{"compound": "CaHfO2F2", "space_group": "No. 160", "system": "neutral Ca vacancy, 24-atom cell, from the pure elements", "method": "GGA-PBEsol", "formation energy [eV]": 10.4}